1. BeZnSn2As4 in I-4, Cr on Sn's site, site 2d at 0 0.5 0.75: r2SCAN with HSE06 band edges ZPL position for electron capture by a center of charge 0 0.70 eV, d$_{FC}$ (electron capture, initial charge state 0) 0.18 eV, average phonon energy ⟨ħω⟩ for electron trapping at a defect of charge 0 25 meV, lower bound to the Huang-Rhys S factor for electron capture at a centre in charge state 0 7.0, classical energy barrier to non-radiative electron capture by the defect in charge state 0 0.38 eV, peak emission energy E$_{em}$ for electron capture at charge 0 (if radiative) 0.52 eV
2. tetragonal MgHgZn$_{2}$Se$_{4}$ in I$\bar{4}$2m, missing Hg atom: r2SCAN+rVV10 with HSE06 band edges (remark: further charges may be stable) ZPL position for electron capture by a center of charge -1 0.94 eV, d$_{FC}$ (electron capture, initial charge state -1) 0.47 eV, average phonon energy ⟨ħω⟩ for electron trapping at a defect of charge -1 21 meV, lower bound to the Huang-Rhys S factor for electron capture at a centre in charge state -1 22.2, classical energy barrier to non-radiative electron capture by the defect in charge state -1 0.12 eV, peak emission energy E$_{em}$ for electron capture at charge -1 (if radiative) 0.47 eV
3. rhombohedral Y$_{6}$WO$_{12}$ in R$\bar{3}$, Zr atom occupying an Y lattice site: r2SCAN with HSE06 band edges (remark: further charges may be stable) ZPL position for hole capture by a center of charge 0 3.37 eV, relaxation energy for hole capture in charge state 0 1.01 eV, ⟨ħω⟩ (h⁺ capture, initial q = 0) 69 meV, lower bound on the electron–phonon coupling strength (Huang–Rhys S) for hole capture at defect charge 0 14.6, classical barrier for nonradiative hole capture in charge state 0 1.37 eV, luminescence peak if a centre of charge 0 captures a hole radiatively 2.36 eV
4. triclinic calcium magnesium pyrophosphate in P$\bar{1}$, missing Ca atom: r2SCAN with HSE06 band edges ZPL position for electron capture by a center of charge -1 4.83 eV, d$_{FC}$ (electron capture, initial charge state -1) 1.58 eV, average phonon energy ⟨ħω⟩ for electron trapping at a defect of charge -1 85 meV, lower bound to the Huang-Rhys S factor for electron capture at a centre in charge state -1 18.6, classical energy barrier to non-radiative electron capture by the defect in charge state -1 1.67 eV, peak emission energy E$_{em}$ for electron capture at charge -1 (if radiative) 3.25 eV
5. rhombohedral samarium oxyfluoride, Zr atom occupying a Sm lattice site: r2SCAN with HSE06 band edges ZPL position for hole capture by a center of charge 0 5.31 eV, relaxation energy for hole capture in charge state 0 1.20 eV, ⟨ħω⟩ (h⁺ capture, initial q = 0) 59 meV, lower bound on the electron–phonon coupling strength (Huang–Rhys S) for hole capture at defect charge 0 20.2, classical barrier for nonradiative hole capture in charge state 0 3.53 eV, luminescence peak if a centre of charge 0 captures a hole radiatively 4.12 eV
6. tetragonal SrCa$_{2}$BiN in P4/mmm, vanadium atom occupying a Ca lattice site: r2SCAN+rVV10 with HSE06 band edges (remark: further charges may be stable) ZPL position for electron capture by a center of charge +2 0.49 eV, d$_{FC}$ (electron capture, initial charge state +2) 0.59 eV, average phonon energy ⟨ħω⟩ for electron trapping at a defect of charge +2 37 meV, classical energy barrier to non-radiative electron capture by the defect in charge state +2 0.00 eV
7. Ba4In2Te2Se5 in P4/mbm, Te vacancy: r2SCAN+rVV10 with HSE06 band edges (remark: further charges may be stable) ZPL position for hole capture by a center of charge -1 1.95 eV, relaxation energy for hole capture in charge state -1 0.53 eV, ⟨ħω⟩ (h⁺ capture, initial q = -1) 14 meV, lower bound on the electron–phonon coupling strength (Huang–Rhys S) for hole capture at defect charge -1 37.0, classical barrier for nonradiative hole capture in charge state -1 0.94 eV, luminescence peak if a centre of charge -1 captures a hole radiatively 1.42 eV
8. InGaS3 in Cmc21, In vacancy: r2SCAN+rVV10 with HSE06 band edges (remark: further charges may be stable) ZPL position for hole capture by a center of charge 0 1.56 eV, relaxation energy for hole capture in charge state 0 1.40 eV
9. orthorhombic Si$_{2}$(CN$_{2}$)N$_{2}$ in Aea2, missing N atom, Wyckoff position 8b at (0.03, 0.09, 0.06): HSE06 (remark: further charges may be stable) ZPL position for hole capture by a center of charge 0 2.95 eV, relaxation energy for hole capture in charge state 0 1.59 eV, ⟨ħω⟩ (h⁺ capture, initial q = 0) 70 meV, lower bound on the electron–phonon coupling strength (Huang–Rhys S) for hole capture at defect charge 0 22.7, classical barrier for nonradiative hole capture in charge state 0 0.29 eV, luminescence peak if a centre of charge 0 captures a hole radiatively 1.37 eV
10. triclinic KNa$_{2}$P$_{3}$O$_{9}$ in P$\bar{1}$, N atom occupying an O lattice site, lattice site 2i, frac. coords [0.15, 0.87, 0.35]: r2SCAN with HSE06 band edges ZPL position for electron capture by a center of charge 0 4.58 eV, d$_{FC}$ (electron capture, initial charge state 0) 1.45 eV, average phonon energy ⟨ħω⟩ for electron trapping at a defect of charge 0 80 meV, lower bound to the Huang-Rhys S factor for electron capture at a centre in charge state 0 18.1, classical energy barrier to non-radiative electron capture by the defect in charge state 0 1.68 eV, peak emission energy E$_{em}$ for electron capture at charge 0 (if radiative) 3.13 eV
11. tetragonal NaZnP in P4/nmm, Fe atom occupying a Zn lattice site: r2SCAN with HSE06 band edges ZPL position for hole capture by a center of charge -1 1.22 eV, relaxation energy for hole capture in charge state -1 0.33 eV, ⟨ħω⟩ (h⁺ capture, initial q = -1) 30 meV, lower bound on the electron–phonon coupling strength (Huang–Rhys S) for hole capture at defect charge -1 11.1, classical barrier for nonradiative hole capture in charge state -1 0.60 eV, luminescence peak if a centre of charge -1 captures a hole radiatively 0.89 eV
12. orthorhombic barium metaniobate in Pbam, C atom occupying an O lattice site, 4h site at (0.2, 0.54, 0.5): r2SCAN with HSE06 band edges (remark: further charges may be stable) ZPL position for hole capture by a center of charge +2 2.32 eV, relaxation energy for hole capture in charge state +2 1.27 eV, ⟨ħω⟩ (h⁺ capture, initial q = +2) 70 meV, lower bound on the electron–phonon coupling strength (Huang–Rhys S) for hole capture at defect charge +2 18.1
13. BaCa(CO3)2 in P21/m, La on Ca's site: r2SCAN with HSE06 band edges (remark: further charges may be stable) ZPL position for hole capture by a center of charge -1 4.73 eV, relaxation energy for hole capture in charge state -1 1.78 eV, ⟨ħω⟩ (h⁺ capture, initial q = -1) 97 meV, lower bound on the electron–phonon coupling strength (Huang–Rhys S) for hole capture at defect charge -1 18.4, classical barrier for nonradiative hole capture in charge state -1 1.23 eV, luminescence peak if a centre of charge -1 captures a hole radiatively 2.95 eV
14. rhombohedral Ba$_{6}$SrZr(BO$_{3}$)$_{6}$ in R$\bar{3}$, Be atom occupying a B lattice site: r2SCAN with HSE06 band edges ZPL position for electron capture by a center of charge 0 4.52 eV, d$_{FC}$ (electron capture, initial charge state 0) 1.27 eV, average phonon energy ⟨ħω⟩ for electron trapping at a defect of charge 0 64 meV, lower bound to the Huang-Rhys S factor for electron capture at a centre in charge state 0 19.9, classical energy barrier to non-radiative electron capture by the defect in charge state 0 2.09 eV, peak emission energy E$_{em}$ for electron capture at charge 0 (if radiative) 3.25 eV
15. tetragonal La$_{4}$Si$_{2}$O$_{7}$Se$_{3}$ in I4$_{1}$/amd, F atom occupying an O lattice site, lattice site 32i, frac. coords [0.12, 0.11, 0.04]: r2SCAN with HSE06 band edges ZPL position for hole capture by a center of charge -1 2.17 eV, relaxation energy for hole capture in charge state -1 0.96 eV, ⟨ħω⟩ (h⁺ capture, initial q = -1) 62 meV, lower bound on the electron–phonon coupling strength (Huang–Rhys S) for hole capture at defect charge -1 15.5, classical barrier for nonradiative hole capture in charge state -1 0.38 eV, luminescence peak if a centre of charge -1 captures a hole radiatively 1.20 eV
16. monoclinic Sr$_{2}$P$_{6}$O$_{17}$ in P2$_{1}$, Cl atom occupying an O lattice site, site 2a: 0.46 0.52 0.56: r2SCAN with HSE06 band edges ZPL position for hole capture by a center of charge -1 3.82 eV, relaxation energy for hole capture in charge state -1 1.74 eV, ⟨ħω⟩ (h⁺ capture, initial q = -1) 55 meV, classical barrier for nonradiative hole capture in charge state -1 0.63 eV, luminescence peak if a centre of charge -1 captures a hole radiatively 2.09 eV, emission FWHM at 300 K for hole capture in charge state -1 0.82 eV